{"formula": "β-potassium silanide", "xc": "r²SCAN", "static dielectric constant": 6.7}
{"formula": "tetragonal In2CuHf", "sg": "P4/mmm", "xc": "r²SCAN", "theoretical band gap [eV]": 0.00}
{"formula": "monoclinic Bi2AgSbO6", "sg": "Pm", "xc": "r²SCAN+rVV10", "magnetic moment [μB/atom]": 0.00}
{"formula": "vacancy-ordered double perovskite Cs2ZrBr6", "sg": "Fm-3m", "case": "on the lattice of Rb2ZrBr6", "xc": "r²SCAN", "lowest optical phonon at the zone centre (negative if imaginary) [cm⁻¹]": 36.58, "mean electronic relative permittivity": 3.415, "long-wavelength refractive index (mean over directions)": 1.848, "birefringence (extraordinary less ordinary index)": 0.000}